PaF5 (I4/m); r2SCAN+rVV10; calculated Eg^dir (with SOC) 4.35 eV
HfLiCsS3 (No. 63); r2SCAN; calculated Eg^dir (with SOC) 2.09 eV
PbTe5O11 (No. 15); r2SCAN; calculated Eg^dir (with SOC) 3.46 eV
ReSnO4Cl (No. 31); r2SCAN+rVV10; calculated Eg^dir (with SOC) 2.88 eV
ScBi2Na3Te6 (No. 12); r2SCAN+rVV10; calculated Eg^dir (with SOC) 1.30 eV
W3ZrK2O12 (No. 166); r2SCAN; calculated Eg^dir (with SOC) 2.98 eV
SnAsI5 (P-1); r2SCAN+rVV10; calculated Eg^dir (with SOC) 1.18 eV
TiLaSbO6 (No. 149); r2SCAN; calculated Eg^dir (with SOC) 3.58 eV
Bi2SrO6 (No. 162); r2SCAN; calculated Eg^dir (with SOC) 2.03 eV
Na2Pb(CO3)2 (R-3); r2SCAN; calculated Eg^dir (with SOC) 3.63 eV
SrTeO4 (C2/c); r2SCAN; calculated Eg^dir (with SOC) 2.33 eV
In3AgP2Te2 (No. 115); r2SCAN+rVV10; calculated Eg^dir (with SOC) 0.21 eV
Cs2CdThO4 (P2/m); r2SCAN; calculated Eg^dir (with SOC) 3.08 eV
URaSi2O8 (No. 63); r2SCAN; calculated Eg^dir (with SOC) 2.50 eV
GaBeTlCl4 (No. 11); r2SCAN+rVV10; calculated Eg^dir (with SOC) 3.33 eV
LuTa3O9 (Pnma); r2SCAN; calculated Eg^dir (with SOC) 3.20 eV